Simulation summary

compound & space group & functional & result \\
\hline
In3Rb2 & No. 139 & r²SCAN & mean Bader basin volume (Rb) 33.3 Å³; mean Bader basin volume (In) 41.3 Å³ \\
CrCaF6 & No. 225 & r²SCAN+U & mean Bader basin volume (Ca) 12.0 Å³; mean Bader basin volume (Cr) 6.3 Å³; mean Bader basin volume (F) 16.4 Å³ \\
Al2Zn9Sr3 & No. 71 & r²SCAN & mean Bader basin volume (Sr) 18.9 Å³; mean Bader basin volume (Zn) 21.3 Å³; mean Bader basin volume (Al) 16.7 Å³ \\
Cr4K2O13 & No. 7 & r²SCAN & mean Bader basin volume (K) 19.7 Å³; mean Bader basin volume (Cr) 7.3 Å³; mean Bader basin volume (O) 17.7 Å³ \\
Ni2V4N & No. 227 & r²SCAN & mean Bader basin volume (V) 10.3 Å³; mean Bader basin volume (Ni) 13.8 Å³; mean Bader basin volume (N) 9.7 Å³ \\
Pd5CrSe & No. 123 & r²SCAN & mean Bader basin volume (Cr) 11.0 Å³; mean Bader basin volume (Pd) 16.8 Å³; mean Bader basin volume (Se) 16.4 Å³ \\
ScZn2BiO6 & No. 146 & r²SCAN & mean Bader basin volume (Bi) 12.5 Å³; mean Bader basin volume (Zn) 9.4 Å³; mean Bader basin volume (Sc) 8.4 Å³; mean Bader basin volume (O) 12.8 Å³ \\
AlZr2Se & No. 63 & r²SCAN & mean Bader basin volume (Zr) 17.1 Å³; mean Bader basin volume (Al) 20.2 Å³; mean Bader basin volume (Se) 25.9 Å³ \\
MnVGe & No. 62 & r²SCAN & mean Bader basin volume (V) 11.5 Å³; mean Bader basin volume (Mn) 12.4 Å³; mean Bader basin volume (Ge) 18.9 Å³ \\
Li2BH6N & No. 148 & r²SCAN & mean Bader basin volume (Li) 3.3 Å³; mean Bader basin volume (B) 3.6 Å³; mean Bader basin volume (N) 19.6 Å³; mean Bader basin volume (H) 8.6 Å³ \\
BaCu5Si2 & Immm & r²SCAN & mean Bader basin volume (Ba) 25.7 Å³; mean Bader basin volume (Cu) 16.0 Å³; mean Bader basin volume (Si) 16.4 Å³ \\
TlCO3 & No. 148 & r²SCAN & mean Bader basin volume (Tl) 23.7 Å³; mean Bader basin volume (C) 3.4 Å³; mean Bader basin volume (O) 15.1 Å³ \\
PtPd3Ti2 & No. 65 & r²SCAN & mean Bader basin volume (Ti) 10.0 Å³; mean Bader basin volume (Pd) 17.2 Å³; mean Bader basin volume (Pt) 18.8 Å³ \\
Ni3Ca5 & No. 140 & r²SCAN & mean Bader basin volume (Ca) 17.0 Å³; mean Bader basin volume (Ni) 37.5 Å³ \\
Zn2Pt9Pd & No. 123 & r²SCAN & mean Bader basin volume (Pd) 13.5 Å³; mean Bader basin volume (Pt) 16.2 Å³; mean Bader basin volume (Zn) 9.7 Å³ \\
C13H11CuN3O2S & No. 2 & r²SCAN+rVV10 & mean Bader basin volume (Cu) 10.5 Å³; mean Bader basin volume (C) 10.1 Å³; mean Bader basin volume (O) 17.4 Å³; mean Bader basin volume (N) 15.3 Å³; mean Bader basin volume (H) 4.9 Å³; mean Bader basin volume (S) 29.4 Å³ \\